{"compound": "Pd5Ga2Al", "space_group": "Pbam", "method": "r2SCAN", "avg. Bader vol. (Pd) [Å^3]": 17.2, "avg. Bader vol. (Ga) [Å^3]": 11.9, "avg. Bader vol. (Al) [Å^3]": 5.8}
{"compound": "Fe5IrAl6", "space_group": "Cmmm", "method": "r2SCAN", "largest on-site spin moment (sphere-integrated) [μB]": 2.29}
{"compound": "SnBaS2", "space_group": "Pmn2_1", "system": "tin-119 Mössbauer spectra", "method": "r2SCAN+rVV10", "Sn isomer shift δ (vs. CaSnO3 or SnO2) [mm/s]": 3.37, "quadrupolar splitting for Sn [mm/s]": 0.64, "main component Vzz of the EFG tensor at Sn [×10²¹ V/m²]": -7.09, "Sn-site field-gradient asymmetry parameter": 0.76}
{"compound": "AlIr2", "space_group": "Pnma", "method": "HSE06", "theoretical bandgap energy [eV]": 0.0}
{"compound": "Ag3PdSr4", "space_group": "R-3m", "method": "HSE06", "mean density of states in a window of roughly ±0.2 eV centred on EF [states/eV per atom]": 0.608, "shear modulus (VRH average) [GPa]": 11.98, "Hill-averaged Young's modulus [GPa]": 31.47, "elastic modulus C11 [GPa]": 43.08, "elastic modulus C12 [GPa]": 21.25, "elastic modulus C13 [GPa]": 19.17}
{"compound": "In21Pd10La4", "space_group": "C2/m", "method": "r2SCAN", "remark": "metallic, and in good metals electrons carry most of the heat", "B/G": 2.21, "vl [km s⁻¹]": 3.99, "shear-wave speed cs [km s⁻¹]": 2.12, "average speed of sound [km s⁻¹]": 2.37, "Debye temperature [K]": 252, "minimum lattice thermal conductivity κ_min [W/(m K)]": 0.59}
{"compound": "antiperovskite Na3OCl", "system": "Ca atom occupying a Na lattice site", "method": "r2SCAN with HSE06 band edges", "remark": "further charges may be stable", "(+1/0) CTL above the VBM [eV]": 3.56, "(+1/0) CTL below the CBM [eV]": 0.02}
{"compound": "Ge14Si17P", "space_group": "Pm", "method": "r2SCAN", "DOS at the Fermi level [per eV per atom]": 0.10}
{"compound": "C18H12N2O4Zn", "space_group": "P-1", "method": "r2SCAN+rVV10", "average volume per atom [Å^3/atom]": 11}
{"compound": "La5Sb2As2", "space_group": "Cmce", "method": "r2SCAN+rVV10", "density of states at the Fermi level with spin-orbit coupling [per eV per atom]": 0.89}
{"compound": "Fe8Co3ZnO16", "space_group": "P-4m2", "method": "r2SCAN+U", "m* of holes parallel to the (001) plane [m₀]": 1.4, "hole effective mass along the c axis [m₀]": 5.9}
{"compound": "Fe5V4Nb", "space_group": "P4/mmm", "method": "r2SCAN", "real permittivity ε′ at 633 nm": 0.82, "imaginary part of the dielectric function at 633 nm": 18}
{"compound": "MgGe2", "space_group": "R-3m", "method": "r2SCAN", "bare plasma frequency ωpl [eV]": 4.38, "root mean square (RMS) electron velocity on the Fermi surface [×10⁵ m/s]": 7.80, "bulk resistivity × electron mean free path [×10⁻¹⁶ Ω m²]": 21.2, "lowest free-carrier plasma energy [eV]": 3.75, "max. plasma freq. [eV]": 5.44, "ρλ along the most favorable axis [×10⁻¹⁶ Ω m²]": 14.6}
{"compound": "YZrP2", "space_group": "P4/mmm", "method": "vdW-DF-cx", "formation energy from the elements [eV/atom]": -1.6}
{"compound": "CoMgSc", "space_group": "Cmcm", "method": "r2SCAN", "worst-axis ρ0λ [×10⁻¹⁶ Ω m²]": 19.8, "spin polarization of the current [%]": 45}
{"compound": "Co3Bi", "space_group": "Pmna", "method": "r2SCAN+rVV10", "remark": "the magnetic order is undecided", "magnetization M [μ_B/atom]": 1.3}
{"compound": "a-In0.61Ga0.29Sn0.1O1.55", "method": "r2SCAN+rVV10", "remark": "a learned potential made the glass", "specific heat capacity in the harmonic approximation at 100 K [J g⁻¹ K⁻¹]": 0.172, "specific heat capacity in the harmonic approximation at 150 K [J g⁻¹ K⁻¹]": 0.251, "specific heat capacity in the harmonic approximation at 200 K [J g⁻¹ K⁻¹]": 0.311, "specific heat capacity in the harmonic approximation at 250 K [J g⁻¹ K⁻¹]": 0.356, "specific heat capacity in the harmonic approximation at 300 K [J g⁻¹ K⁻¹]": 0.388, "specific heat capacity in the harmonic approximation at 400 K [J g⁻¹ K⁻¹]": 0.429}
{"compound": "Al3Ir2NiZr2Sc", "space_group": "Amm2", "method": "r2SCAN", "incompressibility [GPa]": 156}
{"compound": "Au2SrBa3O", "space_group": "Cmme", "method": "optB88-vdW", "remark": "doubtful: it includes the strain energy of another functional's geometry", "formation energy from the elements [eV/atom]": -1.3}
{"compound": "Ir2LaGe4", "space_group": "Pnma", "method": "r2SCAN", "density of states at the Fermi level with spin-orbit coupling [per eV per atom]": 0.26}
{"compound": "Ni2Sc3Si4", "space_group": "Pnma", "method": "r2SCAN", "worst-axis ρ0λ [×10⁻¹⁶ Ω m²]": 43.7}
{"compound": "AlTlSiO4", "space_group": "Pnma", "system": "Ti atom occupying an Al lattice site, under the most favorable growth conditions for the defect", "method": "r2SCAN with HSE06 band edges", "remark": "further charges may be stable", "E_f(q = +1, EF = E_VBM) [eV]": -2.68}
{"compound": "Cu6CaGe2", "space_group": "P4/mmm", "method": "r2SCAN", "unscreened free-carrier plasma energy ħω_p [eV]": 5.71, "lowest unscreened intraband plasma energy over electric-field directions [eV]": 5.13, "energy of the lowest plasmon mode [eV]": 14.64, "plasmonic figure of merit −ε′/ε″ at 633 nm": 0.51, "fraction of incident sunlight absorbed by an opaque specimen [%]": 34, "visible light transmittance of a 10 nm film [%]": 32}
{"compound": "Pt2MnSc", "space_group": "I4/mmm", "method": "r2SCAN", "dNN(Mn–Pt) [angstrom]": 2.79, "dNN(Sc–Pt) [angstrom]": 2.79}